DFT results

With r²SCAN, we obtain for ScIr2Ga2 (P4/mbm) a unit cell volume (Z = 2) of 154.0 Å³. With PBE, we obtain for ErPtSn (P-62m) a volume of the unit cell of 194.4 Å³ and a number of formula units Z of 3. Calculations on BaMg2Bi2O8 (R-3) with PBEsol yield a unit-cell volume (hexagonal axes, 39 atoms) of 563.8 Å³ and a volume per atom of 14.46 Å³. With r²SCAN, we obtain for Mg4Se3O (P-43m) a conventional cell volume of 173.5 Å³, a number of atoms in the cell of 8 and a volume per atom of 21.69 Å³. Calculations on tantalum nitride (P63mc) with LDA yield a unit cell volume of 49.93 Å³, a number of atoms in the cell of 4 and a volume per atom of 12.48 Å³. Calculations on PbSiGe2 (P-4m2) with revPBE yield a unit cell volume of 110.4 Å³, a number of atoms in the cell of 4 and a volume per atom of 27.61 Å³. With r²SCAN, we obtain for RbFeF6 (R-3) a unit cell volume (hexagonal axes, 24 atoms) of 349.4 Å³ and a volume per atom of 14.56 Å³. Calculations on TlBiW2O8 (C2/c) with r²SCAN yield a unit cell volume of 669.1 Å³, a number of atoms in the cell of 48 and a volume per atom of 13.94 Å³.